First-principles data

- MgSb$_{4}$Te$_{7}$ in P$\bar{3}$m1, #164: HSE06 with spin–orbit coupling intrinsic a-axis conductivity normalised by the relaxation time τ at room temperature 0.075 ×10¹⁸ per Ω m s, intrinsic a-axis conductivity normalised by the relaxation time τ at 600 K 0.61 ×10¹⁸ per Ω m s, intrinsic a-axis conductivity normalised by the relaxation time τ at 900 K 1.5 ×10¹⁸ per Ω m s
- I41/amd HfSiO4(101) on C2/m Ca3V2O8(11-2): r2SCAN+rVV10 with HSE06 band edges barrier height for holes going from HfSiO$_{4}$ to Ca$_{3}$V$_{2}$O$_{8}$ -0.120 eV, barrier height for electrons going from Ca$_{3}$V$_{2}$O$_{8}$ to HfSiO$_{4}$ 2.17 eV
- Sc$_{4}$AsPTe$_{2}$ in P2/m, #10: DFT-r2SCAN occupation n_3d per Sc atom 1.9, scandium 3d band centre (filled states only, Fermi level at zero) -2.92 eV, occupation n_4s per As atom 1.6, arsenic 4s band centre (filled states only, Fermi level at zero) -11.53 eV, occupation n_4p per As atom 4.1, arsenic 4p band centre (filled states only, Fermi level at zero) -3.42 eV
- Cs2KRhF6 in Fm-3m: DFT-r2SCAN average on-site IFC (Cs) 32 N/m, average on-site IFC (K) 66 N/m, average on-site IFC (Rh) 596 N/m, average on-site IFC (F) 110 N/m
- LuNi$_{4}$Au in F$\bar{4}$3m, #216: DFT-r2SCAN electric field gradient V$_{zz}$ at Lu 0.00 ×10²¹ V/m², electric field gradient V$_{zz}$ at Ni 0.36 ×10²¹ V/m², EFG asymmetry parameter η at the Ni site 0.00, Ni quadrupolar coupling constant C$_{Q}$ (absolute value) 1.42 MHz, highest Ni NQR frequency 0.711 MHz, electric field gradient V$_{zz}$ at Au 0.00 ×10²¹ V/m²
- TiMoP$_{2}$ in P$\bar{3}$m1, #164: DFT-r2SCAN bulk modulus B$_{0}$ 178 GPa
- Ba6TeSe5 in C2/m: r2SCAN+rVV10 elastic constant C$_{46}$ 11.5 GPa
- NiHfF$_{6}$ in R$\bar{3}$, #148: r2SCAN+U occupation n_3d per Ni atom 8.1, occupied Ni 3d band center relative to the valence band maximum -1.29 eV, occupation n_5d per Hf atom 1.4, occupied Hf 5d band center relative to the valence band maximum -3.73 eV, occupation n_2p per F atom 5.6, occupied F 2p band center relative to the valence band maximum -2.83 eV
- SnO$_{2}$(110) (rutile type) with an Ir(001) overlayer: r2SCAN+rVV10 interfacial spacing d 1.59 Å
- BaPbSnBiO$_{6}$ in F$\bar{4}$3m, #216: DFT-r2SCAN ρ 8.388 g/cc, average nearest-neighbor distance 2.255 Å, lattice parameter a 8.473 Å, average of the 12 shortest interatomic distances from the Pb site 2.996 Å
- Sc$_{2}$ZrRu in Fm$\bar{3}$m, #225: DFT-r2SCAN heat of formation -0.02 eV per atom
- Mg$_{3}$NiRh$_{2}$Sn$_{3}$ in P$\bar{6}$2m, #189: DFT-r2SCAN electronic density of states N(E$_{F}$) with SO coupling 0.38 per eV per atom
- double perovskite Rb$_{2}$NaInF$_{6}$: DFT-r2SCAN magnetization M 0.00 μ_B/atom
- CaLaY2 in P4mm: DFT-r2SCAN elastic constant C$_{11}$ 63.0 GPa, elastic constant C$_{12}$ 0.3 GPa, elastic constant C$_{13}$ 23.0 GPa, elastic constant C$_{33}$ 39.2 GPa, elastic constant C$_{44}$ 25.9 GPa, elastic constant C$_{66}$ 14.3 GPa
- NiTiF6 in Fm-3m: DFT-HSE06 largest sphere-integrated Ni moment magnitude 1.78 Bohr magnetons
- Ag2CdSiO4 in I-4, (110) surface, ending in half a plane of AgCd over O, from the bulk band edges: DFT-HSE06 surface ionization potential 5.48 eV
- (2 1 0) α-zirconium monosilicide surface in Pnma, #62, top layer Si, then Zr: DFT-r2SCAN average surface stress (f$_{xx}$ + f$_{yy}$)/2 (positive in tension) 1.7 N/m
- C$_{17}$H$_{10}$F$_{5}$FeNO in P2$_{1}$, #4: r2SCAN+rVV10 shifted to the HSE06 gap E$_{onset}$ (direct absorption, α = 1/μm) 3.26 eV, computed optical absorption onset relative to E$_{g}$ 0.02 eV, E$_{onset}$ (direct absorption, α = 10/μm) 3.30 eV, absorption coefficient at 589 nm from direct transitions 0.00 per μm, limiting efficiency of a 0.5-micrometre-thick solar cell based on the direct absorption spectrum 2.2 %
- Ba2SrNpS6 in P21/c: r2SCAN+rVV10 cell volume per atom 28.4 Å³/atom
- FeCu$_{2}$Ga$_{4}$ in I4/mmm, #139: SG4 density of states N(E) averaged over approximately E$_{F}$ ± 0.2 eV 0.462 states/eV per atom
- Sr$_{2}$Cu$_{3}$AgSn$_{4}$ in P$\bar{4}$m2, #115: DFT-r2SCAN computed fundamental gap including spin–orbit effects 0.00 eV
- La4PdGa12 in Im-3m: DFT-r2SCAN (remark: metallic, and in good metals electrons carry most of the heat) ratio of bulk to shear moduli (K/G) 1.46, longitudinal sound velocity 4.52 km s⁻¹, transverse sound velocity 2.71 km s⁻¹, average speed of sound 2.99 km s⁻¹, Debye characteristic temperature 324 K, minimal lattice thermal conductivity (k$_{min}$) 0.73 W m-1 K-1
- Hf4Cr2CN5 in P-3m1, neutral N vacancy (next to 6 Cr), 48-atom cell, from the pure elements: PET-OMat-S (machine-learned potential) formation enthalpy 1.34 eV
- VHf$_{2}$NbO$_{8}$ in Cmm2, #35: SCAN highest spin magnetic moment among all atomic sites 1.810 Bohr magnetons